Simulation summary

TaAgAu (space group P4/nmm) / r2SCAN / Ta 5d PDOS at E_F (states/eV/Ta atom) 0.57 / Ag 4d PDOS at E_F (states/eV/Ag atom) 0.031 / Au 5d PDOS at E_F (states/eV/Au atom) 0.073
Gd3Co11B4 (space group P6/mmm) / r2SCAN / Gd 5d PDOS at E_F (states/eV/Gd atom) 0.24 / Gd 4f PDOS at E_F (states/eV/Gd atom) 0.031 / Co 3d PDOS at E_F (states/eV/Co atom) 0.75 / B 2p PDOS at E_F (states/eV/B atom) 0.19